[PET-OMat-S (machine-learned potential)] Cu2Hf3Ti in Amm2, no. 38: unit cell volume = 215.2 Å³, number of atoms in the cell = 12
[PET-OMAD-S (machine-learned potential)] CsPb2Rb3Sn2 in Pm, no. 6: unit cell volume = 339.0 Å³, number of formula units Z = 1